At the r2SCAN + SOC level, Sc12Co6Sb (Im-3) shows a scandium orbital moment m$_{orb}$ for S ∥ a of -0.002 Bohr magnetons and a cobalt orbital moment m$_{orb}$ for S ∥ a of 0.026 Bohr magnetons.
At the r2SCAN+rVV10 level, TlHBr$_2$ (I4/mcm) shows an electron effective mass for density of states calculations of 0.30 m_e, a 300 K effective density of conduction-band states N$_C$ of 4.2e+18 per cm³, an energy separation between the two lowest conduction bands of 1.75 eV, a m$_h$* of 0.59 m_e, a hole DOS effective mass of 0.57 m_e and a valence-band effective DOS at 300 K of 1.1e+19 per cm³.